Computed values

1. amorphous Sb34Te39Se27: r2SCAN with HSE06's shift (remark: a learned potential made the glass) real part of the refractive index at 1550 nm 4.306